Calculated properties

We ran AM05 on L12 Ni₃Si and found that its unit cell volume is 41.32 Å³ and its number of formula units Z is 1.
When tetragonal In₂ScLa₅N₂ [I4/mmm] is calculated with HISS, the unit cell volume is 509.8 Å³ and the number of atoms in the cell is 20.
When tetragonal GaV₂Ta [P4/mmm] is calculated with r2SCAN+rVV10, the unit cell volume is 58.75 Å³ and the number of formula units Z is 1.
When tetragonal AgPdHf [I4mm] is calculated with MACE-MPA-0 (machine-learned potential), the unit cell volume (6 atoms) is 107.9 Å³.